First-principles data

[HSE] CaIn2O4 (No. 227), Cl-for-O substitution (Cl_O): (+/0) defect level above the top of the valence band = 3.51 eV, (+/0) defect level below the bottom of the conduction band = 0.05 eV
[HSE] cubic Y2O3 (No. 206), complex formed by a F-for-O substitution and an O vacancy defect (F_O–Vac_O) (remark: at or just beyond a band edge in HSE06): (2-/3-) defect level above the top of the valence band = 5.77 eV, (2-/3-) defect level below the bottom of the conduction band = -0.11 eV
[DD-RSH-CAM] C15H12Br2N2O3 (No. 9), Br vacancy defect (Vac_Br): (0/-) defect level above the top of the valence band = 3.69 eV, (0/-) defect level below the bottom of the conduction band = 0.86 eV
[HSE] ScVO4 (No. 63), antisite vanadium on the Sc sublattice (remark: further charges may be stable): (2+/+) defect level above the top of the valence band = 1.10 eV, (2+/+) defect level below the bottom of the conduction band = 3.53 eV, (+/0) defect level above the top of the valence band = 2.37 eV, (+/0) defect level below the bottom of the conduction band = 2.25 eV, (0/-) defect level above the top of the valence band = 4.08 eV, (0/-) defect level below the bottom of the conduction band = 0.55 eV
[HSE] HfO2 (Pca21), Mg on Hf's site next to Sc on Hf's site: (0/-) defect level above the top of the valence band = 0.87 eV, (0/-) defect level below the bottom of the conduction band = 5.21 eV, (-/3-) defect level above the top of the valence band = 1.69 eV, (-/3-) defect level below the bottom of the conduction band = 4.39 eV
[r2SCAN+rVV10 with HSE06 band edges] alpha-GeTe (No. 160), Na-for-Ge substitution (Na_Ge): (0/-) defect level above the top of the valence band = 0.00 eV, (0/-) defect level below the bottom of the conduction band = 0.72 eV
[PBE0] wurtzite AlN (No. 186), complex formed by interstitial N and interstitial N (N_i–N_i) (remark: the host may rearrange around N_i–N_i(-4); N_i–N_i(-4) may not be converged): (2-/4-) defect level above the top of the valence band = 5.58 eV
[r²SCAN] monoclinic Ga2O3, complex formed by an Al-for-Ga substitution and a Ga vacancy defect (Al_Ga–Vac_Ga) (remark: Al_Ga–v_Ga can rearrange into a lower defect): (0/-) defect level above the top of the valence band = 0.53 eV
[r2SCAN+rVV10 with HSE06 band edges] Ag3SbSe4 (Pmn21), Sb on Ag's site, site 2a at 0 0.16 0 (remark: further charges may be stable; From another starting structure this defect rearranged the whole cell, so a lower form exists, its energies are upper limits, and its levels may be wrong): (2+/+) defect level above the top of the valence band = 0.82 eV, (2+/+) defect level below the bottom of the conduction band = 0.06 eV, (+/0) defect level above the top of the valence band = 0.86 eV, (+/0) defect level below the bottom of the conduction band = 0.02 eV
[HSE] Bi4V2O11 (No. 2), interstitial vanadium: (5+/+) defect level above the top of the valence band = 2.02 eV, (5+/+) defect level below the bottom of the conduction band = 1.28 eV
[r2SCAN with HSE06 band edges] BiZnO3 (No. 146), Cl-for-O substitution (Cl_O), site 9b at 0.01 0.31 0.88 (remark: further charges may be stable): (+/-) defect level above the top of the valence band = 0.96 eV, (+/-) defect level below the bottom of the conduction band = 0.51 eV
[HSE] La2SnS5 (Pbam), F on S's site, site 2d at 0 0.5 0.5: (+/0) defect level above the top of the valence band = 0.59 eV, (+/0) defect level below the bottom of the conduction band = 0.00 eV
[DD-RSH-CAM] La2ScAlO6 (No. 14), O vacancy defect (Vac_O), site 4e at 0.19 0.01 0.26: (2+/+) defect level above the top of the valence band = 3.92 eV, (2+/+) defect level below the bottom of the conduction band = 3.01 eV, (+/0) defect level above the top of the valence band = 4.82 eV, (+/0) defect level below the bottom of the conduction band = 2.12 eV, (0/-) defect level above the top of the valence band = 6.51 eV, (0/-) defect level below the bottom of the conduction band = 0.42 eV
[HSE] stannite Cu2HgSnS4, Gd-for-Hg substitution (Gd_Hg) (remark: further charges may be stable; 4f levels left out): (+/0) defect level above the top of the valence band = 0.69 eV, (+/0) defect level below the bottom of the conduction band = 0.00 eV
[r2SCAN+rVV10 with HSE06 band edges] Cd4SeS3 (No. 31), Li-for-Cd substitution (Li_Cd), site 2a at 0 0.16 0 (remark: further charges may be stable): (0/-) defect level above the top of the valence band = 0.32 eV, (0/-) defect level below the bottom of the conduction band = 1.72 eV
[r2SCAN with HSE06 band edges] AgPtO2 (No. 10), O vacancy defect (Vac_O), site 2m at 0.27 0 0.37: (0/-) defect level above the top of the valence band = 1.02 eV, (0/-) defect level below the bottom of the conduction band = 0.64 eV, (-/2-) defect level above the top of the valence band = 1.56 eV, (-/2-) defect level below the bottom of the conduction band = 0.10 eV
[r2SCAN+rVV10 with HSE06 band edges] AgZnGaTe3 (No. 8), Ga vacancy defect (Vac_Ga) (remark: further charges may be stable): (2-/3-) defect level above the top of the valence band = 0.80 eV, (2-/3-) defect level below the bottom of the conduction band = 0.18 eV
[HSE] 2H-WS2 (No. 194), complex formed by a C-for-S substitution and an O-for-S substitution (C_S–O_S) (remark: C_S–O_S(-1) has its parts in two layers): (-/2-) defect level above the top of the valence band = 1.47 eV, (-/2-) defect level below the bottom of the conduction band = 0.04 eV
[HSE] LaPdSbO6 (No. 149), interstitial H atom (H_i): (+/0) defect level above the top of the valence band = 2.19 eV, (+/0) defect level below the bottom of the conduction band = 1.36 eV, (0/-) defect level above the top of the valence band = 3.05 eV, (0/-) defect level below the bottom of the conduction band = 0.50 eV
[r²SCAN] zinc-blende GaAs (F-43m), Cu on Ga's site next to In on Ga's site: (0/-) defect level above the top of the valence band = 0.15 eV, (-/2-) defect level above the top of the valence band = 0.46 eV
[r2SCAN+rVV10 with HSE06 band edges] orpiment (As2S3), F-for-S substitution (F_S), site 4e at 0.06 0.71 0.12: (+/0) defect level above the top of the valence band = 1.30 eV, (+/0) defect level below the bottom of the conduction band = 1.43 eV, (0/-) defect level above the top of the valence band = 1.92 eV, (0/-) defect level below the bottom of the conduction band = 0.80 eV
[DD-RSH-CAM] CsSbF4 (No. 55), interstitial H atom (H_i): (+/-) defect level above the top of the valence band = 4.85 eV, (+/-) defect level below the bottom of the conduction band = 3.26 eV
[HSE] BaHgSe2 (No. 26), interstitial Ba (Ba_i) (remark: further charges may be stable): (2+/0) defect level above the top of the valence band = 1.04 eV, (2+/0) defect level below the bottom of the conduction band = 0.52 eV
[HSE] Ti2Rh2SbAs (Pm), Ti vacancy, site 1b at 0.63 0.5 0.88 (remark: further charges may be stable): (2+/+) defect level above the top of the valence band = 0.30 eV, (2+/+) defect level below the bottom of the conduction band = 1.19 eV, (+/0) defect level above the top of the valence band = 0.36 eV, (+/0) defect level below the bottom of the conduction band = 1.13 eV, (0/2-) defect level above the top of the valence band = 0.43 eV, (0/2-) defect level below the bottom of the conduction band = 1.07 eV
[HSE] a-Ge0.3333O0.6667, Ru-for-Ge substitution (Ru_Ge), mean over sites (remark: this method failed its lab check; a learned potential made the glass): (2+/+) defect level above the top of the valence band = 0.84 eV, (2+/+) defect level below the bottom of the conduction band = 4.38 eV, (+/0) defect level above the top of the valence band = 2.32 eV, (+/0) defect level below the bottom of the conduction band = 2.90 eV, (0/-) defect level above the top of the valence band = 3.99 eV, (0/-) defect level below the bottom of the conduction band = 1.24 eV
[HSE] RbYS2 (No. 166), Cl-for-S substitution (Cl_S): (+/0) defect level above the top of the valence band = 3.20 eV, (+/0) defect level below the bottom of the conduction band = 0.07 eV
[HSE] rhombohedral LaGaO3 (No. 167), Mg-for-La substitution (Mg_La): (+/-) defect level above the top of the valence band = 0.96 eV, (+/-) defect level below the bottom of the conduction band = 4.52 eV
[HSE] Li3Zn2SbO6 (No. 12), O vacancy defect (Vac_O), site 4i at 0.26 0 0.73 (remark: further charges may be stable): (2+/0) defect level above the top of the valence band = 2.30 eV, (2+/0) defect level below the bottom of the conduction band = 2.25 eV
[r2SCAN+rVV10 with HSE06 band edges] KNaTe (No. 62), Sr-for-K substitution (Sr_K) (remark: further charges may be stable): (+/0) defect level above the top of the valence band = 2.84 eV, (+/0) defect level below the bottom of the conduction band = 0.06 eV
[HSE] K2SrP4O12 (I-4), O vacancy, site 8g at 0.19 0.75 0.34 (remark: further charges may be stable): (2+/0) defect level above the top of the valence band = 2.60 eV, (2+/0) defect level below the bottom of the conduction band = 5.04 eV
[r2SCAN with HSE06 band edges] chalcopyrite-type ZnGeP2, antisite P on the Zn sublattice (P_Zn): (3+/2+) defect level above the top of the valence band = 0.11 eV, (3+/2+) defect level below the bottom of the conduction band = 1.77 eV, (2+/+) defect level above the top of the valence band = 0.49 eV, (2+/+) defect level below the bottom of the conduction band = 1.40 eV, (+/0) defect level above the top of the valence band = 1.11 eV, (+/0) defect level below the bottom of the conduction band = 0.78 eV
[PBE0] cubic Sc2O3, complex formed by a F-for-O substitution and a F-for-O substitution (F_O–F_O): (2+/0) defect level above the top of the valence band = 5.39 eV, (0/-) defect level above the top of the valence band = 5.79 eV, (-/2-) defect level above the top of the valence band = 6.03 eV